{"compound": "CuZr2N", "space_group": "R-3m", "method": "DFT-PBEsol", "cell volume (hexagonal axes, Z = 3) [Å³]": 179.9}
{"compound": "Hf2ZrTiN4", "space_group": "I-4m2", "method": "WC", "unit cell volume [Å³]": 178.3, "number of formula units Z": 2}
{"compound": "D022 TaAl3", "method": "optB88-vdW", "volume of the conventional unit cell (8 atoms) [Å³]": 129.0}
{"compound": "GdSbSiO6", "space_group": "No. 149", "method": "DFT-r2SCAN", "volume of the unit cell [Å³]": 106.6, "number of atoms in the cell": 9}
{"compound": "W4Mo", "space_group": "No. 166", "method": "SCAN", "unit cell volume (hexagonal axes) [Å³]": 232.5, "number of formula units Z": 3, "volume per atom [Å³]": 15.50}
{"compound": "In5Ga2SbAs6", "space_group": "No. 160", "method": "PET-OMAD-S (machine-learned potential)", "conventional cell volume (hexagonal axes) [Å³]": 1157, "number of atoms in the cell": 42, "volume per atom [Å³]": 27.54}
{"compound": "half-Heusler TiNiSb", "method": "DFT (LDA)", "unit cell volume (12 atoms) [Å³]": 197.1}
{"compound": "SrBiO3", "space_group": "No. 14", "method": "r2SCAN+rVV10", "unit cell volume (Z = 4) [Å³]": 306.4}
{"compound": "TiO2(B)", "space_group": "No. 12", "method": "SevenNet-l3i5 (machine-learned potential)", "cell volume [Å³]": 293.5, "number of formula units Z": 8}
{"compound": "cubic perovskite SrMnO3", "method": "DFT-PBEsol", "remark": "not the ground state", "cell volume V (Z = 1) [Å³]": 54.43}
{"compound": "ScTe2", "space_group": "No. 205", "method": "r2SCAN+rVV10", "conventional cell volume [Å³]": 355.6, "number of atoms in the cell": 12}
{"compound": "NaCdSbS4", "space_group": "No. 82", "method": "DFT-r2SCAN", "unit cell volume [Å³]": 374.6, "number of atoms in the cell": 14}
{"compound": "Ta4C3As2", "space_group": "No. 164", "method": "DFT-r2SCAN", "unit-cell volume (9 atoms) [Å³]": 133.7}
{"compound": "Al2NP", "space_group": "No. 160", "method": "vdW-DF-cx", "unit-cell volume (hexagonal axes, Z = 3) [Å³]": 183.9, "volume per atom [Å³]": 15.32}
{"compound": "Ag2FeSnS4", "space_group": "No. 42", "method": "PET-OMat-S (machine-learned potential)", "unit cell volume [Å³]": 739.9, "number of formula units Z": 4}
{"compound": "Mg7SeTe6", "space_group": "R-3m", "method": "DFT-PBE", "unit cell volume (hexagonal axes, Z = 3) [Å³]": 1083}
{"compound": "Li4Ru3NiO8", "space_group": "No. 166", "method": "DFT-r2SCAN", "volume of the conventional unit cell (hexagonal axes, Z = 3) [Å³]": 442.0}
{"compound": "SrHOBr", "space_group": "No. 186", "method": "SCAN+rVV10", "volume of the conventional unit cell (Z = 2) [Å³]": 158.1}
{"compound": "ScAgS2", "space_group": "No. 156", "method": "DFT (LDA)", "unit cell volume (Z = 1) [Å³]": 77.58}
{"compound": "BaCa2Ti3O9", "space_group": "No. 65", "method": "DFT-PBE", "unit-cell volume [Å³]": 364.8, "number of formula units Z": 2}
{"compound": "Pb4Bi2O", "space_group": "No. 139", "method": "BLYP", "unit-cell volume (14 atoms) [Å³]": 453.1}
{"compound": "RhAs4", "space_group": "No. 14", "method": "DFT-r2SCAN", "unit-cell volume [Å³]": 190.8, "number of formula units Z": 2}
{"compound": "Sr3As4", "space_group": "No. 43", "method": "DFT-HSE06", "volume of the unit cell (Z = 8) [Å³]": 1610}
{"compound": "CaCuCrSe3", "space_group": "No. 11", "method": "DFT-r2SCAN", "unit-cell volume [Å³]": 245.9, "number of formula units Z": 2}